Simulation summary

RhMgSc4 in F-43m, No. 216 by r²SCAN -> Vzz at the Mg nucleus -0.29 ×10²¹ V/m², asymmetry parameter of the electric field gradient at Mg 0.00, Mg NQCC (absolute value) 1.40 MHz, max. NQR freq. (Mg) 0.420 MHz, Vzz at the Rh nucleus 12.6 ×10²¹ V/m², asymmetry parameter of the electric field gradient at Rh 0.00
Ni3Ga in I4/mmm by GGA-PBEsol -> enthalpy of formation -0.30 eV per atom